{"compound": "LaHgSi", "space_group": "Cmcm, no. 63", "method": "DFT-r2SCAN", "La 5d PDOS at E_F (states/eV/La atom)": 0.59, "La 4f PDOS at E_F (states/eV/La atom)": 0.12, "Hg 5d PDOS at E_F (states/eV/Hg atom)": 0.011, "Si 3p PDOS at E_F (states/eV/Si atom)": 0.16}
{"compound": "NiSn2", "space_group": "Fm-3m, no. 225", "method": "DFT-r2SCAN", "Ni 3d PDOS at E_F (states/eV/Ni atom)": 0.42, "Sn 5s PDOS at E_F (states/eV/Sn atom)": 0.10, "Sn 5p PDOS at E_F (states/eV/Sn atom)": 0.21}
{"compound": "Ti2Pd5Pt", "space_group": "Pbam, no. 55", "method": "DFT-r2SCAN", "Ti 3d PDOS at E_F (states/eV/Ti atom)": 0.84, "Pd 4d PDOS at E_F (states/eV/Pd atom)": 0.065, "Pt 5d PDOS at E_F (states/eV/Pt atom)": 0.059}
{"compound": "NbCrGe", "space_group": "Pnma", "method": "DFT-r2SCAN", "Nb 4d PDOS at E_F (states/eV/Nb atom)": 0.35, "Cr 3d PDOS at E_F (states/eV/Cr atom)": 0.28, "Ge 4s PDOS at E_F (states/eV/Ge atom)": 0.005, "Ge 4p PDOS at E_F (states/eV/Ge atom)": 0.046}
{"compound": "Ba2Rh5As4", "space_group": "Fmmm", "method": "DFT-r2SCAN", "Ba 5d PDOS at E_F (states/eV/Ba atom)": 0.26, "Rh 4d PDOS at E_F (states/eV/Rh atom)": 0.61, "As 4s PDOS at E_F (states/eV/As atom)": 0.027, "As 4p PDOS at E_F (states/eV/As atom)": 0.39}
{"compound": "SbSe", "space_group": "C2/m, no. 12", "method": "r2SCAN+rVV10", "Sb 5s PDOS at E_F (states/eV/Sb atom)": 0.011, "Sb 5p PDOS at E_F (states/eV/Sb atom)": 0.070, "Se 4p PDOS at E_F (states/eV/Se atom)": 0.057}
{"compound": "LaAg5", "space_group": "P6/mmm, no. 191", "method": "DFT-r2SCAN", "La 5d PDOS at E_F (states/eV/La atom)": 1.24, "La 4f PDOS at E_F (states/eV/La atom)": 0.097, "Ag 4d PDOS at E_F (states/eV/Ag atom)": 0.050}
{"compound": "Zr4Nb2Ge3C3", "space_group": "C2/c, no. 15", "method": "DFT-r2SCAN", "Zr 4d PDOS at E_F (states/eV/Zr atom)": 0.52, "Nb 4d PDOS at E_F (states/eV/Nb atom)": 0.66, "Ge 4s PDOS at E_F (states/eV/Ge atom)": 0.028, "Ge 4p PDOS at E_F (states/eV/Ge atom)": 0.28, "C 2p PDOS at E_F (states/eV/C atom)": 0.077}
{"compound": "antiperovskite Fe3SnC", "method": "DFT-r2SCAN", "Fe 3d PDOS at E_F (states/eV/Fe atom)": 0.59, "Sn 5s PDOS at E_F (states/eV/Sn atom)": 0.036, "Sn 5p PDOS at E_F (states/eV/Sn atom)": 0.070, "C 2p PDOS at E_F (states/eV/C atom)": 0.089}
{"compound": "Pd6Ge2S", "space_group": "P-62m, no. 189", "method": "DFT-r2SCAN", "Pd 4d PDOS at E_F (states/eV/Pd atom)": 0.24, "Ge 4s PDOS at E_F (states/eV/Ge atom)": 0.079, "Ge 4p PDOS at E_F (states/eV/Ge atom)": 0.30, "S 3p PDOS at E_F (states/eV/S atom)": 0.44}
{"compound": "CaRh2GaSn", "space_group": "P4/nmm, no. 129", "method": "DFT-r2SCAN", "Ca 3d PDOS at E_F (states/eV/Ca atom)": 0.35, "Rh 4d PDOS at E_F (states/eV/Rh atom)": 0.43, "Ga 4s PDOS at E_F (states/eV/Ga atom)": 0.054, "Ga 4p PDOS at E_F (states/eV/Ga atom)": 0.49, "Sn 5s PDOS at E_F (states/eV/Sn atom)": 0.053, "Sn 5p PDOS at E_F (states/eV/Sn atom)": 0.35}
{"compound": "La4RhPt2", "space_group": "C2/m, no. 12", "method": "DFT-r2SCAN", "La 5d PDOS at E_F (states/eV/La atom)": 0.81, "La 4f PDOS at E_F (states/eV/La atom)": 0.084, "Rh 4d PDOS at E_F (states/eV/Rh atom)": 0.18, "Pt 5d PDOS at E_F (states/eV/Pt atom)": 0.10}
{"compound": "TiVMoRh", "space_group": "F-43m, no. 216", "method": "DFT-r2SCAN", "Ti 3d PDOS at E_F (states/eV/Ti atom)": 0.27, "V 3d PDOS at E_F (states/eV/V atom)": 0.63, "Mo 4d PDOS at E_F (states/eV/Mo atom)": 0.19, "Rh 4d PDOS at E_F (states/eV/Rh atom)": 0.27}
{"compound": "Mg2Pd4AuSb", "space_group": "R-3m, no. 166", "method": "DFT-r2SCAN", "Pd 4d PDOS at E_F (states/eV/Pd atom)": 0.26, "Au 5d PDOS at E_F (states/eV/Au atom)": 0.081, "Sb 5s PDOS at E_F (states/eV/Sb atom)": 0.070, "Sb 5p PDOS at E_F (states/eV/Sb atom)": 0.65}
{"compound": "HfNbAl4", "space_group": "F-43m, no. 216", "method": "DFT-r2SCAN", "Hf 5d PDOS at E_F (states/eV/Hf atom)": 0.68, "Nb 4d PDOS at E_F (states/eV/Nb atom)": 0.63, "Al 3p PDOS at E_F (states/eV/Al atom)": 0.10}
{"compound": "FeCo2Ir9", "space_group": "P4/mmm", "method": "DFT-r2SCAN", "Fe 3d PDOS at E_F (states/eV/Fe atom)": 0.46, "Co 3d PDOS at E_F (states/eV/Co atom)": 0.74, "Ir 5d PDOS at E_F (states/eV/Ir atom)": 0.80}
{"compound": "CoIr", "space_group": "I4_1/amd, no. 141", "method": "DFT-r2SCAN", "Co 3d PDOS at E_F (states/eV/Co atom)": 1.05, "Ir 5d PDOS at E_F (states/eV/Ir atom)": 0.74}
{"compound": "Zn2InGa6", "space_group": "C2/m, no. 12", "method": "DFT-r2SCAN", "Zn 3d PDOS at E_F (states/eV/Zn atom)": 0.012, "In 5s PDOS at E_F (states/eV/In atom)": 0.17, "In 5p PDOS at E_F (states/eV/In atom)": 0.30, "Ga 4s PDOS at E_F (states/eV/Ga atom)": 0.085, "Ga 4p PDOS at E_F (states/eV/Ga atom)": 0.31}
{"compound": "CeRh6Ge4", "space_group": "P-6m2, no. 187", "method": "DFT-r2SCAN", "Ce 5d PDOS at E_F (states/eV/Ce atom)": 0.29, "Ce 4f PDOS at E_F (states/eV/Ce atom)": 2.79, "Rh 4d PDOS at E_F (states/eV/Rh atom)": 0.40, "Ge 4s PDOS at E_F (states/eV/Ge atom)": 0.040, "Ge 4p PDOS at E_F (states/eV/Ge atom)": 0.13}
{"compound": "Mg2Ni2AgZn5", "space_group": "P4/mbm", "method": "DFT-r2SCAN", "Ni 3d PDOS at E_F (states/eV/Ni atom)": 0.49, "Ag 4d PDOS at E_F (states/eV/Ag atom)": 0.051, "Zn 3d PDOS at E_F (states/eV/Zn atom)": 0.008}
{"compound": "La2Pd5Cu5", "space_group": "Pmmm, no. 47", "method": "DFT-r2SCAN", "La 5d PDOS at E_F (states/eV/La atom)": 0.48, "La 4f PDOS at E_F (states/eV/La atom)": 0.046, "Pd 4d PDOS at E_F (states/eV/Pd atom)": 0.11, "Cu 3d PDOS at E_F (states/eV/Cu atom)": 0.082}
{"compound": "Y2RhB6", "space_group": "Pbam, no. 55", "method": "DFT-r2SCAN", "Y 4d PDOS at E_F (states/eV/Y atom)": 0.53, "Rh 4d PDOS at E_F (states/eV/Rh atom)": 0.97, "B 2p PDOS at E_F (states/eV/B atom)": 0.17}
{"compound": "Zr3AgN", "space_group": "Cmcm, no. 63", "method": "DFT-r2SCAN", "Zr 4d PDOS at E_F (states/eV/Zr atom)": 0.90, "Ag 4d PDOS at E_F (states/eV/Ag atom)": 0.11, "N 2p PDOS at E_F (states/eV/N atom)": 0.055}
{"compound": "Zr3Ni6As5", "space_group": "Pmmn, no. 59", "method": "DFT-r2SCAN", "Zr 4d PDOS at E_F (states/eV/Zr atom)": 0.77, "Ni 3d PDOS at E_F (states/eV/Ni atom)": 0.50, "As 4s PDOS at E_F (states/eV/As atom)": 0.017, "As 4p PDOS at E_F (states/eV/As atom)": 0.20}